Computed values

At the r²SCAN+rVV10 level, monoclinic C<sub>22</sub>H<sub>17</sub>As (space group P2<sub>1</sub>) shows an average Bader charge of C of -0.08 e, an average Bader charge of H of 0.05 e and an average Bader charge of As of 0.92 e.

At the r²SCAN level, tetragonal Ga<sub>3</sub>Au<sub>4</sub>AgLa<sub>2</sub> (space group P-4m2) shows an average Bader charge of La of 1.68 e, an average Bader charge of Ag of -0.14 e, an average Bader charge of Au of -1.03 e and an average Bader charge of Ga of 0.31 e.

At the r²SCAN level, cubic IrRh<sub>5</sub>S<sub>8</sub> (space group F-43m) shows an average Bader charge of Rh of 0.53 e, an average Bader charge of Ir of 0.38 e and an average Bader charge of S of -0.38 e.

According to r²SCAN+U, monoclinic WNiYNaO<sub>6</sub> (space group P2<sub>1</sub>) has an average Bader charge of Na of 0.89 e, an average Bader charge of Y of 2.26 e, an average Bader charge of Ni of 1.38 e, an average Bader charge of W of 3.16 e and an average Bader charge of O of -1.28 e.

At the r²SCAN+rVV10 level, tetragonal IrLaSb (space group I4<sub>1</sub>md) shows an average Bader charge of La of 1.62 e, an average Bader charge of Ir of -1.30 e and an average Bader charge of Sb of -0.32 e.

At the r²SCAN level, orthorhombic GaRu<sub>5</sub>Mg<sub>2</sub>B<sub>2</sub> (space group Pmc2<sub>1</sub>) shows an average Bader charge of Mg of 1.62 e, an average Bader charge of Ru of -0.59 e, an average Bader charge of Ga of 0.24 e and an average Bader charge of B of -0.27 e.

At the r²SCAN level, Ti3MoC4 (space group R-3m) shows an average Bader charge of Ti of 1.80 e, an average Bader charge of Mo of 1.54 e and an average Bader charge of C of -1.73 e.

According to r²SCAN+U, NiUO4 (space group Imma) has an average Bader charge of Ni of 1.41 e, an average Bader charge of U of 3.03 e and an average Bader charge of O of -1.11 e.

At the r²SCAN level, Ti4GaPN2 (space group P-6m2) shows an average Bader charge of Ti of 1.54 e, an average Bader charge of Ga of -1.01 e, an average Bader charge of P of -1.37 e and an average Bader charge of N of -1.89 e.

According to r²SCAN+rVV10, monoclinic C<sub>8</sub>H<sub>6</sub>Mn<sub>2</sub>O<sub>6</sub>S<sub>3</sub> (space group P2<sub>1</sub>/m) has an average Bader charge of Mn of 1.03 e, an average Bader charge of H of 0.09 e, an average Bader charge of C of 0.67 e, an average Bader charge of O of -1.20 e and an average Bader charge of S of -0.26 e.

At the r²SCAN level, monoclinic NbTa<sub>2</sub>Ti<sub>3</sub>C<sub>6</sub> (space group C2/m) shows an average Bader charge of Ti of 1.79 e, an average Bader charge of Ta of 2.05 e, an average Bader charge of Nb of 1.87 e and an average Bader charge of C of -1.89 e.

At the r²SCAN level, VGaSn (space group Pnma) shows an average Bader charge of V of 0.66 e, an average Bader charge of Ga of -0.36 e and an average Bader charge of Sn of -0.30 e.

At the r²SCAN+U level, monoclinic TiFe<sub>2</sub>O<sub>4</sub> (space group C2/c) shows an average Bader charge of Fe of 1.46 e, an average Bader charge of Ti of 2.36 e and an average Bader charge of O of -1.32 e.

According to r²SCAN+rVV10, KNaCa2Cl6 (space group R3) has an average Bader charge of K of 0.86 e, an average Bader charge of Na of 0.89 e, an average Bader charge of Ca of 1.60 e and an average Bader charge of Cl of -0.83 e.

At the r²SCAN level, orthorhombic Zn<sub>10</sub>Ag<sub>2</sub>Sr (space group Fmmm) shows an average Bader charge of Sr of 1.34 e, an average Bader charge of Ag of -0.42 e and an average Bader charge of Zn of -0.05 e.

According to r²SCAN, tetragonal AgAcF<sub>4</sub> (space group P4/mmm) has an average Bader charge of Ag of 0.81 e, an average Bader charge of Ac of 2.48 e and an average Bader charge of F of -0.82 e.

At the r²SCAN level, tetragonal Fe<sub>2</sub>MnTi (space group P4/mmm) shows an average Bader charge of Ti of 1.20 e, an average Bader charge of Mn of 0.04 e and an average Bader charge of Fe of -0.62 e.

According to r²SCAN, triclinic K<sub>2</sub>B<sub>4</sub>O<sub>5</sub>(OH)<sub>4</sub>·H<sub>2</sub>O (space group P-1) has an average Bader charge of K of 0.89 e, an average Bader charge of H of 0.62 e, an average Bader charge of B of 2.42 e and an average Bader charge of O of -1.52 e.

At the r²SCAN level, Sr2Ir3PtSn4 (space group P-4m2) shows an average Bader charge of Sr of 1.44 e, an average Bader charge of Ir of -1.33 e, an average Bader charge of Pt of -1.00 e and an average Bader charge of Sn of 0.53 e.

At the r²SCAN level, orthorhombic Cu<sub>3</sub>YTe<sub>3</sub> (space group Pnnm) shows an average Bader charge of Y of 1.79 e, an average Bader charge of Cu of 0.15 e and an average Bader charge of Te of -0.75 e.

According to r²SCAN, κ-Mo<sub>4</sub>Zr<sub>9</sub>B has an average Bader charge of Zr of 0.83 e, an average Bader charge of Mo of -1.31 e and an average Bader charge of B of -2.25 e.

At the r²SCAN level, Zr3InS (space group C2/m) shows an average Bader charge of Zr of 0.97 e, an average Bader charge of In of -1.24 e and an average Bader charge of S of -1.66 e.

According to r²SCAN+rVV10, orthorhombic CaTl<sub>2</sub>NaCl<sub>5</sub> (space group Cmc2<sub>1</sub>) has an average Bader charge of Na of 0.87 e, an average Bader charge of Tl of 0.75 e, an average Bader charge of Ca of 1.60 e and an average Bader charge of Cl of -0.79 e.

According to r²SCAN+U, monoclinic CrAg<sub>2</sub>SrF<sub>8</sub> (space group P2/m) has an average Bader charge of Ag of 1.04 e, an average Bader charge of Sr of 1.74 e, an average Bader charge of Cr of 2.09 e and an average Bader charge of F of -0.74 e.

At the r²SCAN level, tetragonal SrBaBr<sub>2</sub>F<sub>2</sub> (space group P4mm) shows an average Bader charge of Ba of 1.63 e, an average Bader charge of Sr of 1.69 e, an average Bader charge of Br of -0.79 e and an average Bader charge of F of -0.86 e.

At the r²SCAN level, HPC-Bi<sub>2</sub>O<sub>3</sub> shows an average Bader charge of Bi of 1.88 e and an average Bader charge of O of -1.25 e.

According to r²SCAN, monoclinic La<sub>2</sub>O<sub>5</sub>C (space group C2/c) has an average Bader charge of La of 2.18 e, an average Bader charge of C of 2.38 e and an average Bader charge of O of -1.35 e.

At the r²SCAN+rVV10 level, Ni2CoTe3 (space group P21/m) shows an average Bader charge of Ni of 0.00 e, an average Bader charge of Co of 0.32 e and an average Bader charge of Te of -0.11 e.

At the r²SCAN+U+rVV10 level, monoclinic MnMg<sub>5</sub>Cl<sub>12</sub> (space group C2/m) shows an average Bader charge of Mg of 1.74 e, an average Bader charge of Mn of 1.45 e and an average Bader charge of Cl of -0.84 e.

According to r²SCAN, orthorhombic CrTm<sub>2</sub>S<sub>4</sub> (space group Pca2<sub>1</sub>) has an average Bader charge of Tm of 1.99 e, an average Bader charge of Cr of 1.22 e and an average Bader charge of S of -1.30 e.

At the r²SCAN level, AgAu5 (space group Cmmm) shows an average Bader charge of Ag of 0.30 e and an average Bader charge of Au of -0.06 e.

At the r²SCAN level, tetragonal AmRb<sub>2</sub>P<sub>4</sub>O<sub>12</sub> (space group I-4) shows an average Bader charge of Rb of 0.90 e, an average Bader charge of Am of 1.70 e, an average Bader charge of P of 3.85 e and an average Bader charge of O of -1.57 e.